Calculated properties

amorphous Si0.7La0.3O1.85 on monolayer WS2 / DFT-r2SCAN (remark: a learned potential made the glass; this method failed its lab check) / dielectric film density: 3.564 g/cc / high-frequency dielectric constant of the insulator: 2.716
3C-SiC channel with a Ta2O5 dielectric / DFT-r2SCAN (remark: a learned potential made the glass; this method failed its lab check) / dielectric film density: 6.855 g/cc / high-frequency dielectric constant of the insulator: 3.909
GaN channel with a Nd0.6Hf0.4O1.7 dielectric / DFT-r2SCAN (remark: a learned potential made the glass) / dielectric film density: 7.601 g/cc / high-frequency dielectric constant of the insulator: 4.063
4H-SiC channel with an In0.7Ti0.3ON0.43 dielectric / DFT-r2SCAN (remark: a learned potential made the glass) / dielectric film density: 5.575 g/cc
amorphous Ge0.6Al0.4O1.8 on 4H-SiC / DFT-r2SCAN (remark: a learned potential made the glass) / dielectric film density: 3.219 g/cc / high-frequency dielectric constant of the insulator: 2.498
amorphous Ta0.6Al0.4O2.1 on SiGe / DFT-r2SCAN (remark: a learned potential made the glass; this method failed its lab check) / dielectric film density: 5.587 g/cc / high-frequency dielectric constant of the insulator: 3.299
single-layer MoS2 channel with a BGaO3 dielectric / DFT-r2SCAN (remark: a learned potential made the glass; this method failed its lab check) / dielectric film density: 3.214 g/cc / high-frequency dielectric constant of the insulator: 2.540
Si channel with a Ge2Y2O7 dielectric / DFT-r2SCAN (remark: a learned potential made the glass; this method failed its lab check) / dielectric film density: 4.584 g/cc / high-frequency dielectric constant of the insulator: 3.280
amorphous Si0.6Al0.4O0.72N0.72 on GaAs / DFT-r2SCAN (remark: a learned potential made the glass; this method failed its lab check) / dielectric film density: 2.559 g/cc / high-frequency dielectric constant of the insulator: 2.982
4H-SiC channel with a Hf0.7Ca0.3O1.7 dielectric / DFT-r2SCAN (remark: a learned potential made the glass) / dielectric film density: 7.228 g/cc / high-frequency dielectric constant of the insulator: 3.720
amorphous Be0.6Mg0.4O0.73N0.18 on monolayer MoS2 / DFT-r2SCAN (remark: a learned potential made the glass; this method failed its lab check) / dielectric film density: 2.557 g/cc / high-frequency dielectric constant of the insulator: 3.029